Simulation summary

| formula | symmetry | functional | result |
|---|---|---|---|
| monoclinic Nb1 Se4 Zr1 | P2/m, monoclinic | rVV10 | unit cell volume (Z = 1) 145.0 Å³ |
| rhombohedral Eu2 In1 N1 | R-3m, rhombohedral | r²SCAN | unit cell volume (hexagonal axes) 287.0 Å³; number of atoms in the cell 12; volume per atom 23.92 Å³ |
| monoclinic Ba2 Ce1 Cu2 Se5 | C2/m, monoclinic | r2SCAN+rVV10 | unit cell volume 517.2 Å³; number of atoms in the cell 20 |
| tetragonal Ir1 V1 | I4_1/amd, tetragonal | PET-OMAD-S (machine-learned potential) | unit cell volume 107.8 Å³; number of formula units Z 4 |
| rhombohedral Lu1 O6 Sc2 Y1 | R3, rhombohedral | GGA-PBEsol | unit cell volume (hexagonal axes) 380.9 Å³; number of formula units Z 3; volume per atom 12.70 Å³ |
| tetragonal Hg1 Te2 Zn1 | I-42d, tetragonal | HSE06 | unit cell volume 511.3 Å³; number of formula units Z 4 |
| tetragonal Ca1 Ru2 Si2 Y1 | P4mm, tetragonal | r²SCAN | unit cell volume 117.0 Å³; number of formula units Z 1 |
| cubic Au1 In1 Th1 | F-43m, cubic | r2SCANh | unit cell volume 326.2 Å³; number of formula units Z 4 |
| cubic Li3 S4 Sb1 | P-43m, cubic | r²SCAN | unit cell volume 173.2 Å³; number of atoms in the cell 8 |
| hexagonal K1 Pt6 Sr5 | P-6m2, hexagonal | r2SCAN+rVV10 | unit cell volume (Z = 1) 327.2 Å³; volume per atom 27.27 Å³ |
| tetragonal Cs1 In1 Te2 | I-42d, tetragonal | r²SCAN | unit cell volume (16 atoms) 709.4 Å³ |
| monoclinic As1 P3 Si2 Sr2 | C2, monoclinic | GGA-PBEsol | unit cell volume (16 atoms) 365.8 Å³ |
| tetragonal ordered CdS0.5Te0.5 | P-4m2, tetragonal | GGA-PBEsol | unit cell volume 117.3 Å³; number of atoms in the cell 4; volume per atom 29.31 Å³ |
| trigonal Al7 Cu2 | P-31m, trigonal | AM05 | unit cell volume (9 atoms) 133.9 Å³; volume per atom 14.87 Å³ |
| CsBiTe2 | R3m | r²SCAN | unit cell volume (hexagonal axes) 498.6 Å³; number of formula units Z 3 |
| SnSiGe2 | P3m1 | PET-OMat-S (machine-learned potential) | unit cell volume 103.2 Å³; number of formula units Z 1; volume per atom 25.80 Å³ |
| tetragonal Cd1 Se2 Sn1 | P4/mmm, tetragonal | GGA-PBEsol | unit cell volume (4 atoms) 96.70 Å³ |
| cubic O1 Sc1 Ti3 | Pm-3m, cubic | r²SCAN | unit cell volume (5 atoms) 76.05 Å³ |
| cubic Ca4 Po3 Te1 | Pm-3m, cubic | LDA | unit cell volume 255.2 Å³; number of formula units Z 1; volume per atom 31.90 Å³ |
| orthorhombic Ba2 In1 Na1 | Immm, orthorhombic | PET-MAD-S 1.6 (machine-learned potential) | unit cell volume 329.8 Å³; number of formula units Z 2 |
| orthorhombic F5 Mn1 Pd1 Rb1 | Imma, orthorhombic | PBE+U | unit cell volume 546.2 Å³; number of formula units Z 4 |
| β-Sn | I4_1/amd, tetragonal | PET-OMAD-S (machine-learned potential) | unit cell volume 107.1 Å³; number of atoms in the cell 4; volume per atom 26.78 Å³ |
| tetragonal Al1 Ga1 Hf1 | P4/nmm, tetragonal | r2SCAN+D3(BJ)-ATM | unit cell volume 102.8 Å³; number of formula units Z 2; volume per atom 17.14 Å³ |
| orthorhombic Bi3 Li4 | Immm, orthorhombic | vdW-DF3-opt2 | unit cell volume (14 atoms) 314.6 Å³ |